orthorhombic FeScO3 (space group Pnma) / r2SCAN+U / electron effective mass along a 2.2 m0 / effective electron mass in the c direction 4.1 m0 / conduction-band effective mass along b 5.4 m0
tetragonal Ba3IrO6 (space group I4/m) / r²SCAN (remark: the magnetic order is undecided) / magnetic moment 0.00 μB per atom
monoclinic Y6Sb2PTe3 (space group C2/m) / r2SCAN+rVV10 / shear modulus G 41.7 GPa / Young's modulus E 104 GPa / Poisson ratio 0.24 / density 5.84 g/cm^3 / K 67.5 GPa / A^U 1.0
Chevrel-type CdMo6Se8 / r²SCAN / cadmium 4d density of states at the Fermi energy per eV per cadmium atom 0.007 / molybdenum 4d density of states at the Fermi energy per eV per molybdenum atom 1.03 / selenium 4p density of states at the Fermi energy per eV per selenium atom 0.38
tetragonal Sr5Si3H (space group I4/mcm) / r²SCAN / magnetic moment 0.11 μB per atom
cubic TiCoPtAl (space group F-43m) / r²SCAN / dip position in the reflection spectrum 440 nm / reflectivity at the dip 48 %
trigonal PbPuRuO6 (space group P-31c) / r²SCAN / electron band mass 17.00 m0
trigonal VCr3Al2C2 (space group P3m1) / r²SCAN / avg. Bader vol. (V) 10.2 Å³ / avg. Bader vol. (Cr) 11.1 Å³ / avg. Bader vol. (Al) 14.4 Å³ / avg. Bader vol. (C) 9.7 Å³
monoclinic Ba2Au6GaAl (space group C2/m) / r²SCAN / calculated band gap including spin-orbit coupling 0.00 eV
orthorhombic perovskite GdCoO3 / r2SCAN+U / conduction-band density-of-states effective mass 0.98 m0 / 300 K effective density of conduction-band states NC 2.4e+19 cm^-3 / energy separation to the next conduction band of the same spin 0.00 eV / energy of the opposite-spin conduction band minimum above the CBM 0.11 eV / mh 3.2 m0 / m*_DOS,h 2.5 m0
V3O3(PO4)2 (space group P21/c) / r2SCAN+U / V 3d electron count per atom (filled states) 2.9 / normalized first moment of the occupied V 3d projected density of states about the VBM -3.70 eV / P 3p electron count per atom (filled states) 1.0 / normalized first moment of the occupied P 3p projected density of states about the VBM -6.47 eV / O 2p electron count per atom (filled states) 4.9 / normalized first moment of the occupied O 2p projected density of states about the VBM -4.11 eV
C54 RuAl2 / r²SCAN / ε∞ 19.5 / ionic part of the relative permittivity 23.8 / refractive index n 4.42 / linear birefringence 0.424 / normal-incidence reflectance below the band gap 0.398 / electronic polarizability volume 8.47 Å³ per formula unit